Calculated properties

AgInTeSe in Cc, In on Ag's site by r2SCAN+rVV10 with HSE06 band edges (remark: further charges may be stable) -> transition level above valence band (+2/+1) 0.88 eV, transition level below conduction band (+2/+1) 0.04 eV, transition level above valence band (+1/0) 0.89 eV, transition level below conduction band (+1/0) 0.04 eV
Cd$_{3}$BeSe$_{4}$ in P-43m, $\mathrm{H_{i}}$ center by HSE06 hybrid DFT -> transition level above valence band (+1/-1) 1.65 eV, transition level below conduction band (+1/-1) 0.47 eV
Mg2CdZnS4 in I-42m, Zn vacancy by DD-RSH-CAM (remark: further charges may be stable) -> transition level above valence band (+4/+3) 0.49 eV, transition level below conduction band (+4/+3) 3.81 eV, transition level above valence band (+3/+2) 0.50 eV, transition level below conduction band (+3/+2) 3.80 eV, transition level above valence band (+2/0) 1.44 eV, transition level below conduction band (+2/0) 2.87 eV
SrBiS2F in P4/nmm, S vacancy, site 2c at 0.25 0.25 0.81 by HSE06 hybrid DFT (remark: further charges may be stable; By its imaginary polar vibration the perfect crystal would distort at 0 K, and these numbers are for the undistorted form) -> transition level above valence band (+2/+1) 1.22 eV, transition level below conduction band (+2/+1) 0.00 eV, transition level above valence band (+1/0) 1.22 eV, transition level below conduction band (+1/0) 0.00 eV
rhombohedral Ca$_{3}$SiO$_{5}$ in R3m, $\mathrm{Al_{Si}}$ center, Wyck. 3a, frac. coords. 0 0 0.66 by HSE06 hybrid DFT (remark: further charges may be stable; The perfect crystal gains by a distortion that a defect or a carrier set off in another calculation, so it is probably unstable at 0 K, and these numbers are for the undistorted form) -> transition level above valence band (0/-1) 0.89 eV, transition level below conduction band (0/-1) 3.94 eV
Ta$_{2}$Pd$_{3}$Se$_{8}$ in Pbam, $\mathrm{Mo_{Ta}}$ center by HSE06 hybrid DFT -> transition level above valence band (+1/0) 0.64 eV, transition level below conduction band (+1/0) 0.60 eV
CaGaO(BO$_{3}$) in Ccc2, $\mathrm{Mg_{Ga}}$ center by HSE06 hybrid DFT (remark: further charges may be stable) -> transition level above valence band (0/-1) 1.30 eV, transition level below conduction band (0/-1) 4.55 eV
Ge, $\mathrm{Sb_{Ge}}$ center by HSE06 hybrid DFT (remark: further charges may be stable) -> transition level above valence band (+1/0) 0.77 eV, transition level below conduction band (+1/0) 0.00 eV; vs lab value: Ge (Fd-3m): defect level below the conduction band 0.01 eV (for Sb, 298 K, donor); Ge (diamond, Fd-3m): defect level below the conduction band 0.01 eV (for Sb, donor)
Hg3ZnS4 in P-43m, S vacancy by HSE06 hybrid DFT (remark: further charges may be stable) -> transition level above valence band (+2/0) 0.95 eV, transition level below conduction band (+2/0) 0.10 eV
AlAs, $\mathrm{Si_{Al}}$–$\mathrm{O_{As}}$ complex by HSE06 hybrid DFT -> transition level above valence band (+2/+1) 0.31 eV, transition level below conduction band (+2/+1) 1.78 eV, transition level above valence band (+1/0) 0.68 eV, transition level below conduction band (+1/0) 1.41 eV
Ba$_{2}$SiSe$_{4}$ in P2$_{1}$/m, $\mathrm{Si_{Se}}$ center, reduced coordinates (0.59, 0.25, 0.36), position 2e by r2SCAN+rVV10 with HSE06 band edges -> transition level above valence band (-1/-2) 2.51 eV, transition level below conduction band (-1/-2) 0.74 eV
GaNbO$_{4}$ in C2/m, $\mathrm{O_{i}}$ center by r2SCAN with HSE06 band edges -> transition level above valence band (+2/+1) 0.91 eV, transition level below conduction band (+2/+1) 4.21 eV, transition level above valence band (+1/0) 1.82 eV, transition level below conduction band (+1/0) 3.30 eV, transition level above valence band (0/-2) 2.87 eV, transition level below conduction band (0/-2) 2.25 eV
AgZnAsO4 in I-4, Ag on Zn's site by HSE06 hybrid DFT -> transition level above valence band (0/-1) 0.77 eV, transition level below conduction band (0/-1) 2.03 eV
BaLu$_{2}$O$_{4}$ in Pnma, $\mathrm{Vac_{O}}$ center, 4c lattice site at (0.07, 0.25, 0.57) in reduced coordinates by r2SCAN with HSE06 band edges (remark: further charges may be stable) -> transition level above valence band (+2/+1) 2.95 eV, transition level below conduction band (+2/+1) 1.74 eV, transition level above valence band (+1/0) 4.05 eV, transition level below conduction band (+1/0) 0.64 eV
double perovskite Ba$_{2}$InNbO$_{6}$, $\mathrm{N_{O}}$ center by DD-RSH-CAM (remark: further charges may be stable) -> transition level above valence band (+3/+2) 1.48 eV, transition level below conduction band (+3/+2) 4.80 eV, transition level above valence band (+2/0) 2.42 eV, transition level below conduction band (+2/0) 3.86 eV, transition level above valence band (0/-1) 2.60 eV, transition level below conduction band (0/-1) 3.68 eV
Ca$_{3}$Ge$_{2}$As$_{4}$ in P2$_{1}$/c, $\mathrm{Se_{As}}$ center, reduced coordinates (0.0, 0.56, 0.75), position 4e by DD-RSH-CAM (remark: further charges may be stable) -> transition level above valence band (+1/-1) 1.16 eV, transition level below conduction band (+1/-1) 0.10 eV
Ca$_{5}$Sn$_{2}$As$_{6}$ in Pbam, $\mathrm{As_{i}}$ center by r2SCAN+rVV10 with HSE06 band edges -> transition level above valence band (0/-1) 0.12 eV, transition level below conduction band (0/-1) 0.68 eV
BiInS3 in Pnma, F on S's site, site 4c at 0.5 0.25 0.12 by HSE06 hybrid DFT -> transition level above valence band (+1/0) 2.17 eV, transition level below conduction band (+1/0) 0.00 eV
BaZn$_{2}$O$_{3}$ in Immm, $\mathrm{Vac_{O}}$ center, Wyckoff 4j, x = 0.5, y = 0, z = 0.21 by DD-RSH-CAM (remark: further charges may be stable) -> transition level above valence band (+2/0) 3.29 eV, transition level below conduction band (+2/0) 1.13 eV
Ca$_{3}$WO$_{6}$ in R-3, $\mathrm{La_{Ca}}$ center by HSE06 hybrid DFT (remark: further charges may be stable) -> transition level above valence band (+1/0) 4.11 eV, transition level below conduction band (+1/0) 0.76 eV
Mg$_{2}$Cd$_{2}$TeSe$_{3}$ in C2, $\mathrm{Vac_{Te}}$ center by DD-RSH-CAM (remark: further charges may be stable) -> transition level above valence band (+2/0) 1.76 eV, transition level below conduction band (+2/0) 1.26 eV
Si2N2O in Cmc21, B on Si's site next to B on Si's site by PBE0 (remark: the host may rearrange around B_Si–B_Si(+1); the host may rearrange around B_Si–B_Si(0)) -> transition level above valence band (+1/0) 1.46 eV
Cu2MgSiTeSe3 in Cm, Te vacancy by HSE06 hybrid DFT (remark: further charges may be stable) -> transition level above valence band (+2/+1) 0.17 eV, transition level below conduction band (+2/+1) 1.61 eV, transition level above valence band (+1/0) 0.35 eV, transition level below conduction band (+1/0) 1.43 eV
HfZrO$_{4}$ in P-4m2, $\mathrm{Hf_{i}}$ center by HSE06 hybrid DFT (remark: further charges may be stable) -> transition level above valence band (+4/+2) 3.68 eV, transition level below conduction band (+4/+2) 2.27 eV, transition level above valence band (+2/0) 4.63 eV, transition level below conduction band (+2/0) 1.33 eV